Simulation summary

At the SCAN level, RuPdP (ruthenium palladium phosphide) [F-43m] shows a cell volume (Z = 4) of 170.2 Å³.
According to rigid-ion Morse (force field), CaZn7O8 (calcium zinc oxide) [P3m1] has a unit cell volume (16 atoms) of 197.3 Å³.